Computed values

Q: What does r²SCAN+rVV10 give for Tm(OH)2Cl (space group P21/m)?
A: The mean Bader charge (Tm) is 2.25 e, the mean Bader charge (O) is -1.33 e, the mean Bader charge (H) is 0.59 e and the mean Bader charge (Cl) is -0.77 e.

Q: What does r²SCAN with spin–orbit coupling give for holes in NaYTiO4 (space group Pbcm)?
A: The highest power factor over relaxation time (300 K) is 4.7 ×10¹⁰ W/(m K² s), the highest power factor over relaxation time (600 K) is 18 ×10¹⁰ W/(m K² s) and the highest power factor over relaxation time (900 K) is 25 ×10¹⁰ W/(m K² s).

Task: estimate the r²SCAN+rVV10 result for CmHCl2 (space group R3m).
Answer: isochoric specific heat at 298 K 0.236 J/(g K)

Task: estimate the r²SCAN+rVV10 result for K2Cu2ThTe4 (space group C2/m).
Answer: mean Bader charge (K) 0.80 e, mean Bader charge (Cu) 0.20 e, mean Bader charge (Th) 2.01 e and mean Bader charge (Te) -1.00 e

Q: What does HSE06 with spin–orbit coupling give for PbNb3S6 (space group P63/mcm)?
A: The undoped Seebeck coefficient with scattering by density of states (300 K) is 2 μV/K, the undoped Seebeck coefficient with scattering by density of states (600 K) is 3 μV/K and the undoped Seebeck coefficient with scattering by density of states (900 K) is 3 μV/K.

Task: estimate the r2SCAN result for BiPO4 (bismuth orthophosphate) (space group I41/amd).
Answer: electron effective mass 1.10 m_e

Task: estimate the r²SCAN+rVV10 with HSE06 band edges result for P21/c Ag2SiS3(001) on F-43m CdTe(100).
Answer: valence offset (film less substrate) -0.99 eV and conduction offset (film less substrate) 0.22 eV

Task: estimate the r2SCAN result for CaLaCo4As4 (space group P4/mmm).
Answer: magnetic moment 0.38 μB/atom

Q: What does r2SCAN give for La2MnRh4As3 (space group P-4m2)?
A: The field gradient Vzz (La) is 1.68 ×10²¹ V/m², the field gradient's asymmetry (La) is 0.11, the quadrupole coupling size (La) is 8.38 MHz, the highest NQR line (La) is 1.79 MHz, the field gradient Vzz (Mn) is 2.61 ×10²¹ V/m² and the field gradient's asymmetry (Mn) is 0.00.

Q: What does GW (G0W0@r²SCAN) give for kesterite-type CZGeSe?
A: The quasiparticle weight at valence top is 0.67 and the quasiparticle weight at conduction bottom is 0.72.

Task: estimate the HSEsol result for CuAg3Au3In5 (space group P3m1).
Answer: calculated band gap 0.00 eV

Q: What does PET-OMat-S (machine-learned potential) give for Hf6Nb2MoIn3 (space group Cmmm)?
A: The bulk modulus is 111 GPa.

Task: estimate the B3LYP result for chalcopyrite zinc tin diarsenide (r2SCAN+rVV10 optimized structure).
Answer: calculated band gap 0.90 eV
Experiment gives it a band gap of 0.73 eV (chalcopyrite, at Γ).

Q: What does r2SCAN give for Pu2Br2F3 (space group C2/m)?
A: The formation energy is -3.19 eV/atom.

Task: estimate the r2SCAN result for ordered Hf1.5Zr0.5Pt (space group P4mm).
Answer: field gradient Vzz (Zr) 3.78 ×10²¹ V/m², field gradient's asymmetry (Zr) 0.00, quadrupole coupling size (Zr) 16.1 MHz and highest NQR line (Zr) 4.83 MHz

Q: What does r2SCAN give for LaNiRhAl2 (space group P4/nmm)?
A: The states at the Fermi level per eV per atom of its element (La 5d) is 0.81, the states at the Fermi level per eV per atom of its element (La 4f) is 0.068, the states at the Fermi level per eV per atom of its element (Ni 3d) is 0.46, the states at the Fermi level per eV per atom of its element (Rh 4d) is 0.22 and the states at the Fermi level per eV per atom of its element (Al 3p) is 0.45.

Q: What does r2SCAN give for YbNi2Zn3 (space group P6/mmm)?
A: The mean Bader charge (Yb) is 1.41 e, the mean Bader charge (Ni) is -0.52 e and the mean Bader charge (Zn) is -0.12 e.

Q: What does r2SCAN give for Sr6Au5Bi (space group Cmmm)?
A: The formation energy is -0.81 eV/atom.

Task: estimate the r2SCAN result for LaNb2Ge2 (space group I4/mmm).
Answer: states at the Fermi level per eV per atom of its element (La 5d) 0.50, states at the Fermi level per eV per atom of its element (La 4f) 0.031, states at the Fermi level per eV per atom of its element (Nb 4d) 0.45, states at the Fermi level per eV per atom of its element (Ge 4s) 0.003 and states at the Fermi level per eV per atom of its element (Ge 4p) 0.056

Task: estimate the HSE06, on the structure from r²SCAN+U, of the electrons alone, at long wavelengths result for Na6Cu3Ti2SnO12 (space group C2/m).
Answer: refractive index 1.966 and birefringence 0.397

Task: estimate the r2SCAN result for YMg4Zn2 (space group P42/mnm).
Answer: states at the Fermi level per eV per atom of its element (Y 4d) 1.22 and states at the Fermi level per eV per atom of its element (Zn 3d) 0.005

Task: estimate the r2SCAN result for CaHfO3 (calcium hafnium oxide) (space group Imma).
Answer: nearest neighbours (Hf–O) 2.07 Å and nearest neighbours (Ca–O) 2.32 Å

Q: What does r2SCAN give for Pd2AgHg (space group P4/mmm)?
A: The density is 12.89 g/cm³, the mean distance to the nearest neighbour is 2.792 Å, the lattice constant a is 3.283 Å, the lattice constant c is 6.230 Å and the mean distance from Hg to its 8 nearest neighbours is 2.803 Å.

Task: estimate the r2SCAN result for AlInSi2O7 (space group C2).
Answer: mean distance from In to its 6 nearest neighbours 2.221 Å and mean distance from Al to its 6 nearest neighbours 1.927 Å

Task: estimate the WC result for CaSiSe3 (space group Pm-3m).
Answer: formation energy -0.63 eV/atom

Task: estimate the r²SCAN with HSE06 band edges result for a Zr_Er center in ErMoO4Cl (space group C2/m) (remark: further charges may be stable; 4f levels left out).
Answer: transition level above valence band (+1/0) 2.33 eV and transition level below conduction band (+1/0) 1.43 eV

Q: What does r²SCAN+rVV10 give for Ag2ZnGeTe3S (space group Cm)?
A: The magnetic moment is 0.00 μB/atom.

Task: estimate the r²SCAN+rVV10 shifted to the HSE06 gap result for C12H8Ag2N4 (space group C2/c).
Answer: refractive index at 589 nm (at 42° from a) 1.91, refractive index at 589 nm (at 11° from c) 2.12 and refractive index at 589 nm (along b) 2.42

Task: estimate the r2SCAN result for Hf3Cu2Zn3 (space group P-62m).
Answer: quadrupole coupling size (Cu) 0.552 MHz, highest NQR line (Cu) 0.276 MHz, field gradient Vzz (Zn) -3.91 ×10²¹ V/m², field gradient's asymmetry (Zn) 0.65, quadrupole coupling size (Zn) 11.5 MHz and highest NQR line (Zn) 3.23 MHz

Task: estimate the r2SCAN result for Cu2MnGe (space group P4/mmm).
Answer: plasma frequency 4.75 eV, rms Fermi velocity 6.34 ×10⁵ m/s, resistivity times mean free path 14.7 ×10⁻¹⁶ Ω m², lowest plasma frequency 4.26 eV, highest plasma frequency 5.62 eV and resistivity times mean free path along best axis 10.8 ×10⁻¹⁶ Ω m²

Q: What does r2SCAN give for Ba7In(BO3)6 (space group R-3)?
A: The nearest neighbours (B–O) is 1.37 Å, the nearest neighbours (In–O) is 2.18 Å and the nearest neighbours (Ba–O) is 2.64 Å.

Task: estimate the r²SCAN+rVV10 result for β-SiB3(010) with a half-Heusler TaRuSb(110) overlayer.
Answer: work of separation 3.14 J/m², shortest distance across 2.30 Å and interface dipole -0.480 eV